Simulation summary

Q: What does MACE-MPA-0 (machine-learned potential) give for TaMoN2 (space group Pmm2)?
A: The cell volume (Z = 1) is 41.92 Å³.

Q: What does DFT (r2SCAN) give for Ca2AuSi2 (space group C2/m)?
A: The cell volume (20 atoms) is 446.0 Å³ and the volume per atom is 22.30 Å³.

Task: estimate the PBEsol+U result for LiCd2GaSe4 (space group I-42m).
Answer: cell volume 410.1 Å³ and number of formula units Z 2

Task: estimate the DFT-PBE result for beta-brass (CuZn) (space group Pm-3m).
Answer: cell volume 25.98 Å³ and number of formula units Z 1

Q: What does DFT (LDA) give for ZnAs2 (space group P-3m1)?
A: The cell volume (Z = 1) is 54.14 Å³ and the volume per atom is 18.05 Å³.

Task: estimate the DFT (r2SCAN) result for KIrZnH6 (space group P312).
Answer: cell volume 107.3 Å³, number of atoms in the cell 9 and volume per atom 11.92 Å³

Q: What does r2SCAN+U give for Cu3CoAl2O6 (space group P6_3/mcm)?
A: The cell volume (Z = 2) is 237.4 Å³ and the volume per atom is 9.890 Å³.

Task: estimate the DFT-PBEsol result for Ce3Ga3Ge2O10S3 (space group P-62c).
Answer: cell volume (Z = 2) 642.6 Å³

Task: estimate the PBE0 result for P2O5 (space group C2/c).
Answer: cell volume 264.3 Å³, number of atoms in the cell 28 and volume per atom 9.440 Å³

Task: estimate the DFT-PBEsol result for CdZn3Te4 (space group Pmm2).
Answer: cell volume 235.2 Å³ and number of formula units Z 1

Q: What does PET-MAD-S 1.6 (machine-learned potential) give for Zn3CdAs4P4 (space group P1)?
A: The cell volume is 252.5 Å³ and the number of formula units Z is 1.

Q: What does DFT-PBEsol give for Sc6GaTe2 (space group P-62m)?
A: The cell volume (Z = 1) is 195.3 Å³ and the volume per atom is 21.70 Å³.

Task: estimate the r2SCAN+rVV10 result for Y2Se3 (space group Pnma).
Answer: cell volume 487.8 Å³ and number of atoms in the cell 20

Q: What does SevenNet-l3i5 (machine-learned potential) give for NaBe4Sb3 (space group R-3m)?
A: The cell volume (hexagonal axes, 24 atoms) is 485.5 Å³ and the volume per atom is 20.23 Å³.

Task: estimate the DFT-PBEsol result for BaPtBi (space group P6_3/mmc).
Answer: cell volume 182.3 Å³ and number of atoms in the cell 6

Task: estimate the DFT (r2SCAN) result for MgCuNiIn (space group F-43m).
Answer: cell volume (16 atoms) 238.8 Å³ and volume per atom 14.93 Å³

Q: What does PW91 give for NiAs-type ScTe (space group P63/mmc)?
A: The cell volume (Z = 2) is 102.4 Å³.

Q: What does DFT (r2SCAN) give for Sc4CS4 (space group P-1)?
A: The cell volume is 322.4 Å³ and the number of atoms in the cell is 18.

Task: estimate the PET-OMat-S (machine-learned potential) result for Zn3MoN4 (space group I-42m).
Answer: cell volume 198.9 Å³ and number of formula units Z 2

Task: estimate the PET-MAD-S 1.6 (machine-learned potential) result for Ag2Sn3SiAs6 (space group P1).
Answer: cell volume 317.0 Å³ and number of atoms in the cell 12

Q: What does DFT-PBEsol give for Rh4CuZnGa2 (space group P4/mmm)?
A: The cell volume is 105.5 Å³ and the number of atoms in the cell is 8.

Task: estimate the DFT (r2SCAN) result for Co2AlB2 (space group C2/m).
Answer: cell volume 174.0 Å³, number of atoms in the cell 20 and volume per atom 8.700 Å³

Task: estimate the DFT (r2SCAN) result for LiGdOSe (space group P4/nmm).
Answer: cell volume (Z = 2) 138.6 Å³ and volume per atom 17.32 Å³

Q: What does DFT-PBEsol give for Mg2Zn4Se2S3Te (space group Cm)?
A: The cell volume is 546.9 Å³, the number of formula units Z is 2 and the volume per atom is 22.79 Å³.

Task: estimate the hybrid DFT (HSE06) result for rhombohedral Al4C3.
Answer: cell volume (hexagonal axes, Z = 3) 239.7 Å³ and volume per atom 11.42 Å³

Task: estimate the hybrid DFT (HSE06) result for Ag3AuTeSe (space group R3).
Answer: cell volume (hexagonal axes) 437.7 Å³ and number of formula units Z 3

Q: What does DFT-PBEsol give for ordered Zr1.25Ti0.75O (space group Cm)?
A: The cell volume is 344.4 Å³, the number of atoms in the cell is 24 and the volume per atom is 14.35 Å³.

Task: estimate the r2SCAN+U result for LuWO4 (space group Cmmm).
Answer: cell volume 151.4 Å³ and number of atoms in the cell 12

Q: What does DFT (r2SCAN) give for PbZnP2O7 (space group P2_1/c)?
A: The cell volume is 568.9 Å³, the number of atoms in the cell is 44 and the volume per atom is 12.93 Å³.

Task: estimate the r2SCAN+rVV10 result for ordered ZrSe2.5S0.5 (space group Pm).
Answer: cell volume (8 atoms) 187.5 Å³

Q: What does DFT (r2SCAN) give for Pd5BiSb (space group P4/mmm)?
A: The cell volume (7 atoms) is 126.8 Å³.

Q: What does DFT-PBEsol give for Li2GeCrS6 (space group R3)?
A: The cell volume (hexagonal axes) is 525.7 Å³ and the number of atoms in the cell is 30.